Calculated properties

Task: estimate the r2SCAN+D3(BJ) result for Mg2Al2S3Te2 (space group P-3m1) (-0.8% biaxial strain in the (0001) plane) (remark: without LO-TO splitting).
Answer: top zone-centre optical mode 578 cm⁻¹

Task: estimate the PET-OMat-S (machine-learned potential) result for tetragonal ordered ZnS0.4Te0.6 (space group I-4m2, No. 119) (remark: without LO-TO splitting).
Answer: top zone-centre optical mode 272 cm⁻¹